Calculated properties

r²SCAN run on Ir1 Si2 V2 (P4/mbm) finished: color coordinate L* = 77, CIELAB a* = -1, b* (CIELAB color) = 3, C*ab = 3
r2SCAN+rVV10 run on NbOBr2 (C2), at 600 K finished: lattice component of thermal conductivity (κl) = 3.9 W/m-K, lattice contribution to thermal conductivity in the isotopically pure limit = 4.0 W/m-K, phonon thermal conductivity for a grain size of 100 nm = 3.4 W/m-K, phonon thermal diffusivity Dph = 2.3 mm²/s, CV = 1.75 MJ/(m³ K), heat-capacity-weighted relative anharmonic linewidth (% of phonon frequency) = 4.8